Calculated properties

1. BaAgVO4 in P-3m1: r²SCAN+U V/N 15.8 Å^3/atom
2. Mg(SCN)2 in C2/m: HSE06 hybrid DFT theoretical Eg (direct) 5.55 eV